First-principles data

[r2SCAN meta-GGA] Zr2NdLaO7 [Imma]: nearest neighbours (Zr–O) = 2.10 Å, nearest neighbours (Nd–O) = 2.32 Å, nearest neighbours (La–O) = 2.34 Å
[r2SCAN meta-GGA] Ga8MnSc2 [P4/mmm]: nearest neighbours (Mn–Ga) = 2.51 Å, nearest neighbours (Ga–Ga) = 2.84 Å, nearest neighbours (Sc–Ga) = 2.87 Å
[r2SCAN meta-GGA] SnZn3Pd4Ba2 [P-4m2]: nearest neighbours (Pd–Zn) = 2.59 Å, nearest neighbours (Pd–Sn) = 2.67 Å, nearest neighbours (Ba–Pd) = 3.39 Å
[r2SCAN meta-GGA] SiBPN4 [R3]: nearest neighbours (B–N) = 1.45 Å, nearest neighbours (P–N) = 1.53 Å, nearest neighbours (Si–N) = 1.63 Å